Calculated properties

1. glassy SiO<sub>2</sub>-Ta<sub>2</sub>O<sub>5</sub> (25.8 mol% Ta<sub>2</sub>O<sub>5</sub>, balance SiO<sub>2</sub>): r²SCAN (remark: a learned potential made the glass) formation energy -2.927 eV/atom
2. glassy S<sub>55</sub>As<sub>27</sub>Ge<sub>18</sub>: r2SCAN+D3 (remark: a learned potential made the glass) formation energy -0.158 eV/atom